DFT results

Formula, Space group, Case, Functional, Maximum PF/τ at 300 K [×10¹⁰ W/(m K² s)], Maximum PF/τ at 600 K [×10¹⁰ W/(m K² s)], Maximum PF/τ at 900 K [×10¹⁰ W/(m K² s)]
InAlAs2 (indium aluminum arsenide), R3m, positive charge carriers (holes), r2SCAN+SOC, 6.2, 21, 42